RbCuNpS3 (Cmcm) | r2SCAN meta-GGA | magnetic moment per atom 0.50 Bohr magnetons per atom
F10NpTl4 (C2/m, No. 12) | r2SCAN meta-GGA | magnetic moment per atom 0.00 Bohr magnetons per atom
Co2Ga3Mn (P-3m1, No. 164) | r2SCAN meta-GGA | magnetic moment per atom 0.83 Bohr magnetons per atom
CuF6Y (R-3, No. 148) | r2SCAN meta-GGA | magnetic moment per atom 0.00 Bohr magnetons per atom